Calculated properties

W3As4 (space group C2/m) / r2SCAN meta-GGA / E_above_hull 78 meV per atom / cohesion energy 5.07 eV/atom / density of states at the Fermi level 0.45 per eV per atom / bare Sommerfeld coefficient 7.35 mJ/(mol K²) / mass per unit volume 11.53 g/cm^3 / ΔHf (incl. SOC) -0.002 eV/atom
rhombohedral Al7Cu2Zr3 (space group #166) / r2SCAN meta-GGA / E_above_hull 39 meV per atom / cohesion energy 4.66 eV/atom / density of states at the Fermi level 0.31 per eV per atom / bare Sommerfeld coefficient 8.9 mJ/(mol K²) / mass per unit volume 4.98 g/cm^3
ZrV4Mo5 (space group P4/mmm) / r2SCAN meta-GGA / E_above_hull 81 meV per atom / cohesion energy 5.30 eV/atom / density of states at the Fermi level 0.86 per eV per atom / bare Sommerfeld coefficient 20.2 mJ/(mol K²) / mass per unit volume 8.51 g/cm^3
orthorhombic Ga6Ag6Ca (space group #71) / r2SCAN meta-GGA / E_above_hull 80 meV per atom / cohesion energy 2.89 eV/atom / density of states at the Fermi level 0.30 per eV per atom / bare Sommerfeld coefficient 9.1 mJ/(mol K²) / mass per unit volume 7.93 g/cm^3
monoclinic Sb3TeS6 (space group #11) / r2SCAN+rVV10 / E_above_hull 102 meV per atom / cohesion energy 3.07 eV/atom / density of states at the Fermi level 0.05 per eV per atom / bare Sommerfeld coefficient 1.1 mJ/(mol K²) / mass per unit volume 4.29 g/cm^3 / ΔHf (incl. SOC) -0.130 eV/atom
orthorhombic Hg3Se2S (space group #36) / r2SCAN+rVV10 / E_above_hull 35 meV per atom / cohesion energy 2.00 eV/atom / density of states at the Fermi level 0.005 per eV per atom / bare Sommerfeld coefficient 0.072 mJ/(mol K²) / mass per unit volume 7.87 g/cm^3 / ΔHf (incl. SOC) -0.227 eV/atom
NbW2 (space group I4/mmm) / r2SCAN meta-GGA / E_above_hull 1 meV per atom / cohesion energy 7.52 eV/atom / density of states at the Fermi level 0.36 per eV per atom / bare Sommerfeld coefficient 2.58 mJ/(mol K²) / mass per unit volume 15.44 g/cm^3 / ΔHf (incl. SOC) -0.046 eV/atom
monoclinic Al2Ti5 (space group #12) / r2SCAN meta-GGA / E_above_hull 39 meV per atom / cohesion energy 4.65 eV/atom / density of states at the Fermi level 0.69 per eV per atom / bare Sommerfeld coefficient 11.34 mJ/(mol K²) / mass per unit volume 4.16 g/cm^3
tetragonal AlGa3Pt4Y2 (space group #115) / r2SCAN meta-GGA / E_above_hull 28 meV per atom / cohesion energy 5.40 eV/atom / density of states at the Fermi level 0.55 per eV per atom / bare Sommerfeld coefficient 13.1 mJ/(mol K²) / mass per unit volume 10.89 g/cm^3 / ΔHf (incl. SOC) -1.076 eV/atom
Pb2MgReO6 (space group Fm-3m) / r2SCAN meta-GGA / E_above_hull 18 meV per atom / cohesion energy 5.00 eV/atom / density of states at the Fermi level 0.32 per eV per atom / bare Sommerfeld coefficient 7.6 mJ/(mol K²) / mass per unit volume 9.54 g/cm^3 / ΔHf (incl. SOC) -1.728 eV/atom
tetragonal PtPd6Cr (space group #123) / r2SCAN meta-GGA / E_above_hull 36 meV per atom / cohesion energy 4.31 eV/atom / density of states at the Fermi level 1.46 per eV per atom / bare Sommerfeld coefficient 27.44 mJ/(mol K²) / mass per unit volume 12.38 g/cm^3 / ΔHf (incl. SOC) -0.086 eV/atom
tetragonal PtV2TiN (space group #123) / r2SCAN meta-GGA / E_above_hull 0.0 meV per atom / cohesion energy 6.01 eV/atom / density of states at the Fermi level 0.37 per eV per atom / bare Sommerfeld coefficient 4.40 mJ/(mol K²) / mass per unit volume 9.36 g/cm^3 / ΔHf (incl. SOC) -1.107 eV/atom
monoclinic Au4AgPd (space group #12) / r2SCAN meta-GGA / E_above_hull 25 meV per atom / cohesion energy 3.51 eV/atom / density of states at the Fermi level 0.26 per eV per atom / bare Sommerfeld coefficient 3.66 mJ/(mol K²) / mass per unit volume 16.18 g/cm^3 / ΔHf (incl. SOC) -0.068 eV/atom
BaNi4In6 (space group I-42m) / r2SCAN meta-GGA / E_above_hull 83 meV per atom / cohesion energy 3.44 eV/atom / density of states at the Fermi level 0.44 per eV per atom / bare Sommerfeld coefficient 11.3 mJ/(mol K²) / mass per unit volume 7.91 g/cm^3
Rb2MnAlSe4 (space group Fddd) / r2SCAN+rVV10 / E_above_hull 74 meV per atom / cohesion energy 3.62 eV/atom / density of states at the Fermi level 0.28 per eV per atom / bare Sommerfeld coefficient 5.28 mJ/(mol K²) / mass per unit volume 3.89 g/cm^3
orthorhombic Mo6Nb5Ta (space group #71) / r2SCAN meta-GGA / E_above_hull 1 meV per atom / cohesion energy 6.30 eV/atom / density of states at the Fermi level 0.56 per eV per atom / bare Sommerfeld coefficient 16.0 mJ/(mol K²) / mass per unit volume 10.14 g/cm^3 / ΔHf (incl. SOC) -0.143 eV/atom